Computed values

Compound & Symmetry & System & Method & Remark & Result \\
\hline
2H-SnS2 & P-3m1 & - & PBE+D3(BJ) & - & orientationally averaged effective hole mass (harmonic average) 0.661 m_e; Hill shear modulus 23.48 GPa; VRH-averaged elastic modulus E 58.04 GPa; elastic constant C$_{11}$ 127.0 GPa; elastic constant C$_{12}$ 33.15 GPa \\
Al3P2Sb & I-4m2 & +1.6% biaxial strain in the (001) plane, other dimensions held & RPBE & doubtful & orientationally averaged effective hole mass (harmonic average) 0.281 m_e \\
SiS$_2$ & P3$_2$21 & - & DFT (LDA) & doubtful & orientationally averaged effective hole mass (harmonic average) 2.374 m_e \\
rock-salt CaTe & - & - & DFT (PBEsol) & - & orientationally averaged effective hole mass (harmonic average) 0.300 m_e; Hill shear modulus 25.36 GPa; VRH-averaged elastic modulus E 62.97 GPa; elastic constant C$_{11}$ 94.09 GPa; elastic constant C$_{12}$ 13.86 GPa; elastic constant C$_{44}$ 18.49 GPa \\
WMo$_3$Se$_2$Te$_6$ & Pmm2 & - & rev-vdW-DF2 & doubtful & orientationally averaged effective hole mass (harmonic average) 1.501 m_e \\
InCl & I4/mmm & - & LDA (VWN) & - & orientationally averaged effective hole mass (harmonic average) 0.599 m_e \\
Y$_2$O$_3$ & R-3c & +1.5% biaxial strain in the (0001) plane, other dimensions held & DFT (PBE) & doubtful & orientationally averaged effective hole mass (harmonic average) 2.407 m_e \\
perovskite MgKF$_3$ & Pm-3m & at 6 GPa & DFT (PBE) & doubtful & orientationally averaged effective hole mass (harmonic average) 2.490 m_e \\
Al8P3As5 & Pm & -3.6% uniaxial strain along [001], other dimensions held & MS2 & - & orientationally averaged effective hole mass (harmonic average) 0.334 m_e \\
LiKTe & P4/nmm & - & DFT (LDA) & doubtful & orientationally averaged effective hole mass (harmonic average) 0.592 m_e \\
MgSe & Cmc21 & - & GLLB-SC & - & orientationally averaged effective hole mass (harmonic average) 0.614 m_e \\
YAl$_{4}$BN$_{6}$ & P3m1, #156 & - & DFT (PBE) & doubtful & orientationally averaged effective hole mass (harmonic average) 0.992 m_e \\
BN & Fmm2 & at 4 GPa & DFT (LDA) & - & orientationally averaged effective hole mass (harmonic average) 0.871 m_e \\
B$_2$SbP & P-4m2 & - & DFT (PBEsol) & - & orientationally averaged effective hole mass (harmonic average) 0.238 m_e; highest Gamma-point phonon wavenumber of the calculated cell 723.4 cm^-1; energy of mixing ΔE$_{mix}$ (reference states: BP and BSb, both in space group F-43m) 134.4 meV atom⁻¹ \\
GaAgS$_2$ & I-42d & on the lattice of AgGaSe2 & DFT (PBEsol) & - & orientationally averaged effective hole mass (harmonic average) 0.279 m_e \\
SrCaZnN2 & Cmcm & - & DFT (LDA) & - & orientationally averaged effective hole mass (harmonic average) 0.772 m_e; energy of mixing ΔE$_{mix}$ (reference states: Ca$_2$ZnN$_2$ and Sr$_2$ZnN$_2$, both in space group I4/mmm) 26.00 meV atom⁻¹ \\
ScAl2N3 & P3m1 & - & DFT (PBEsol) & - & orientationally averaged effective hole mass (harmonic average) 1.756 m_e; Hill shear modulus 60.71 GPa; VRH-averaged elastic modulus E 163.4 GPa; elastic constant C$_{11}$ 307.9 GPa; elastic constant C$_{12}$ 116.1 GPa \\
GaInTl$_2$Se$_4$ & I-42m & - & DFT (PBEsol) & - & orientationally averaged effective hole mass (harmonic average) 0.447 m_e; Hill shear modulus 14.86 GPa; VRH-averaged elastic modulus E 38.49 GPa; highest Gamma-point phonon wavenumber of the calculated cell 247.7 cm^-1; energy of mixing ΔE$_{mix}$ (reference states: TlInSe$_2$ and TlGaSe$_2$, both in space group I4/mcm) 1.182 meV atom⁻¹; Hill-averaged Poisson ratio 0.295 \\
S$_{2}$SeTeZn$_{4}$ & Pm & 2:2 superlattice & DFT (r2SCAN) & - & orientationally averaged effective hole mass (harmonic average) 0.385 m_e \\
Li$_2$NaF$_3$ & Immm & - & PW91 & - & orientationally averaged effective hole mass (harmonic average) 2.321 m_e \\
PbCs$_2$Se$_3$ & C2/m & - & MS2 & doubtful & orientationally averaged effective hole mass (harmonic average) 0.629 m_e \\
GaAl2N3 & I4/mmm & +3% uniaxial strain along [100] & DFT (PBE) & doubtful & orientationally averaged effective hole mass (harmonic average) 0.556 m_e \\
AlInO$_3$ & R3m & -1% biaxial strain in the (11-20) plane & AM05 & doubtful & orientationally averaged effective hole mass (harmonic average) 1.504 m_e \\
AuCs & Pm-3m & -3.6% uniaxial strain along [001] & PBE+D3(BJ) & - & orientationally averaged effective hole mass (harmonic average) 0.161 m_e; energy difference ΔE with respect to the unstrained lattice 2.437 meV atom⁻¹; σ (uniaxial, tension positive) -0.547 GPa \\